{"compound": "Y3Mg3CuGe2", "space_group": "P-62m", "method": "r2SCAN meta-GGA", "principal component of the electric field gradient at the copper site [×10²¹ V/m²]": 1.02, "Cu quadrupolar asymmetry parameter ηQ": 0.00, "abs(CQ) for Cu [MHz]": 5.44, "highest NQR transition frequency for Cu [MHz]": 2.72, "principal component of the electric field gradient at the germanium site [×10²¹ V/m²]": -5.10, "Ge quadrupolar asymmetry parameter ηQ": 0.00}
{"compound": "Ba2Y2CuPtO8", "space_group": "Pnma", "method": "r2SCAN+U", "principal component of the electric field gradient at the copper site [×10²¹ V/m²]": -17.4, "Cu quadrupolar asymmetry parameter ηQ": 0.03, "abs(CQ) for Cu [MHz]": 92.8, "highest NQR transition frequency for Cu [MHz]": 46.4}
{"compound": "Y2Pd4InSn intermetallic", "space_group": "P-3m1", "method": "r2SCAN meta-GGA", "principal component of the electric field gradient at the tin site [×10²¹ V/m²]": 14.4, "Sn quadrupolar asymmetry parameter ηQ": 0.00}
{"compound": "Nb5RuPt4 intermetallic", "space_group": "P4/mmm", "method": "r2SCAN meta-GGA", "principal component of the electric field gradient at the ruthenium site [×10²¹ V/m²]": 6.28, "Ru quadrupolar asymmetry parameter ηQ": 0.00, "abs(CQ) for Ru [MHz]": 69.8, "highest NQR transition frequency for Ru [MHz]": 20.9}
{"compound": "HfTi2Co4As4", "space_group": "Pm", "method": "r2SCAN meta-GGA", "principal component of the electric field gradient at the hafnium site [×10²¹ V/m²]": -14.6, "Hf quadrupolar asymmetry parameter ηQ": 0.74, "abs(CQ) for Hf [MHz]": 1193, "highest NQR transition frequency for Hf [MHz]": 241}
{"compound": "praseodymium nickel silicide PrNi9Si2", "space_group": "I4_1/amd", "method": "r2SCAN meta-GGA", "principal component of the electric field gradient at the silicon site [×10²¹ V/m²]": 2.64, "Si quadrupolar asymmetry parameter ηQ": 0.06}
{"compound": "MgMn5Ti(PO4)6", "space_group": "P1", "method": "r2SCAN+U", "principal component of the electric field gradient at the magnesium site [×10²¹ V/m²]": 1.38, "Mg quadrupolar asymmetry parameter ηQ": 0.96, "abs(CQ) for Mg [MHz]": 6.65, "highest NQR transition frequency for Mg [MHz]": 1.77, "principal component of the electric field gradient at the titanium site [×10²¹ V/m²]": -2.22, "Ti quadrupolar asymmetry parameter ηQ": 0.76}
{"compound": "barium silver indium oxide Ba2AgInO4", "space_group": "P4/mmm", "method": "r2SCAN meta-GGA", "principal component of the electric field gradient at the indium site [×10²¹ V/m²]": 16.2, "In quadrupolar asymmetry parameter ηQ": 0.00, "abs(CQ) for In [MHz]": 302, "highest NQR transition frequency for In [MHz]": 50.4}
{"compound": "GePoO4", "space_group": "I41/amd", "method": "r2SCAN meta-GGA", "principal component of the electric field gradient at the oxygen site [×10²¹ V/m²]": 9.15, "O quadrupolar asymmetry parameter ηQ": 0.86, "abs(CQ) for O [MHz]": 5.67, "highest NQR transition frequency for O [MHz]": 1.53}
{"compound": "yttrium iridium silicide YIr4Si2", "space_group": "P4_2/mnm", "method": "r2SCAN meta-GGA", "principal component of the electric field gradient at the yttrium site [×10²¹ V/m²]": 5.75, "Y quadrupolar asymmetry parameter ηQ": 0.87, "principal component of the electric field gradient at the silicon site [×10²¹ V/m²]": 2.28, "Si quadrupolar asymmetry parameter ηQ": 0.51}
{"compound": "LiSr2SiO4F", "space_group": "P21/m", "method": "r2SCAN meta-GGA", "principal component of the electric field gradient at the lithium site [×10²¹ V/m²]": 0.164, "Li quadrupolar asymmetry parameter ηQ": 0.58, "abs(CQ) for Li [MHz]": 0.158, "highest NQR transition frequency for Li [MHz]": 0.084, "principal component of the electric field gradient at the silicon site [×10²¹ V/m²]": -1.35, "Si quadrupolar asymmetry parameter ηQ": 0.28}
{"compound": "calcium tin nitride Ca2SnN", "space_group": "Cmcm", "method": "r2SCAN meta-GGA", "principal component of the electric field gradient at the tin site [×10²¹ V/m²]": -9.75, "Sn quadrupolar asymmetry parameter ηQ": 0.62, "principal component of the electric field gradient at the nitrogen site [×10²¹ V/m²]": -0.98, "N quadrupolar asymmetry parameter ηQ": 0.07, "abs(CQ) for N [MHz]": 0.486, "highest NQR transition frequency for N [MHz]": 0.373}